We ran PBE+U on Ba<sub>2</sub>VO<sub>4</sub> (I4/mmm) and found that its cell volume V (Z = 2) is 217.1 Å³ and its volume per atom is 15.51 Å³.
We ran r²SCAN+rVV10 on full-Heusler Fe<sub>2</sub>TiSi and found that its volume of the unit cell (16 atoms) is 178.7 Å³ and its volume per atom is 11.17 Å³.
When tungstenite (WS<sub>2</sub>) (P6<sub>3</sub>/mmc) is calculated with optB86b-vdW, the unit-cell volume is 108.4 Å³ and the number of atoms in the cell is 6.
When CaIr2In7 (I4/mmm) is calculated with r²SCAN, the volume of the unit cell is 455.8 Å³, the number of atoms in the cell is 20 and the volume per atom is 22.79 Å³.